First-principles data

Within MACE-MPA-0 (machine-learned potential), TaMoAs4 (P2/m) is found to have a unit cell volume (Z = 2) of 211.9 Å³.